N (Immm, #71) by r2SCAN+D3(BJ) (remark: doubtful: two programs disagree under rev-vdW-DF2) -> unit cell volume 77.83 Å³, number of atoms in the cell 4